crystal & symmetry & method & unit cell volume (18 atoms) [Å³] & volume per atom [Å³] \\
\hline
Al$_2$CN$_2$Br$_4$ & C2/m, #12 & r2SCAN+D4 & 481.9 & 26.77 \\